First-principles data

We ran LDA on NiCo6In in P4/mmm and found that its cell volume V is 88.39 Å³ and its number of atoms in the cell is 8.